Calculated properties

TlBiTe2 (thallium bismuth telluride) (R-3m, no. 166) was studied in HSE06 + spin-orbit coupling, where its thermopower of the undoped material at room temperature assuming DOS-proportional scattering equals -17 μV K⁻¹, its thermopower of the undoped material at 600 K assuming DOS-proportional scattering equals -18 μV K⁻¹ and its thermopower of the undoped material at 900 K assuming DOS-proportional scattering equals -23 μV K⁻¹.

Within r²SCAN + spin-orbit coupling, Ag5BiF8 (I-4m2) (remark: The holes are so heavy that they may hop rather than move in bands, which the calculation assumes) is found to have a thermopower of the undoped material at 900 K assuming DOS-proportional scattering of -1016 μV K⁻¹.

Sn3SeS3 (P21/m, no. 11) was studied in HSE06 + spin-orbit coupling, where its thermopower of the undoped material at room temperature assuming DOS-proportional scattering equals -205 μV K⁻¹, its thermopower of the undoped material at 600 K assuming DOS-proportional scattering equals -21 μV K⁻¹ and its thermopower of the undoped material at 900 K assuming DOS-proportional scattering equals 55 μV K⁻¹.

Within r²SCAN + spin-orbit coupling, CoPdP (P4/nmm, no. 129) (remark: The undoped crystal's own electrons and holes change the coefficient by 10 μV/K or more up to 10²¹ per cm³ at 300 K, up to 10²¹ at 600 K and up to 10²¹ at 900 K, and the second set's often at heavier doping and lower temperature too. Those values, of which some even have their sign reversed, hang on the overlap, and on giving electrons and holes the same relaxation time. r2SCAN can close a real gap. HSE06 gives these bands no gap) is found to have a thermopower of the undoped material at room temperature assuming DOS-proportional scattering of 24 μV K⁻¹, a thermopower of the undoped material at 600 K assuming DOS-proportional scattering of 35 μV K⁻¹ and a thermopower of the undoped material at 900 K assuming DOS-proportional scattering of 29 μV K⁻¹.

ordered CdTe0.5Se0.5 (I-42d, no. 122) was studied in HSE06 + spin-orbit coupling, where its thermopower of the undoped material at 900 K assuming DOS-proportional scattering equals -712 μV K⁻¹.

tetragonal ruthenium sesquisilicide (P-4c2, no. 116) was studied in HSE06 + spin-orbit coupling, where its thermopower of the undoped material at 600 K assuming DOS-proportional scattering equals 724 μV K⁻¹ and its thermopower of the undoped material at 900 K assuming DOS-proportional scattering equals 488 μV K⁻¹.

Within r²SCAN + spin-orbit coupling, NaCl-type lutetium bismuthide (remark: The undoped crystal's own electrons and holes change the coefficient by 10 μV/K or more up to 10²¹ per cm³ at 300 K, up to 10²¹ at 600 K and up to 10²¹ at 900 K, and the second set's often at heavier doping and lower temperature too. Those values, of which some even have their sign reversed, hang on the overlap, and on giving electrons and holes the same relaxation time. r2SCAN can close a real gap. HSE06 gives these bands no gap) is found to have a thermopower of the undoped material at room temperature assuming DOS-proportional scattering of 1 μV K⁻¹, a thermopower of the undoped material at 600 K assuming DOS-proportional scattering of 2 μV K⁻¹ and a thermopower of the undoped material at 900 K assuming DOS-proportional scattering of 2 μV K⁻¹.

Within HSE06 + spin-orbit coupling, Ba8As5F (I-4, no. 82) is found to have a thermopower of the undoped material at 900 K assuming DOS-proportional scattering of -650 μV K⁻¹.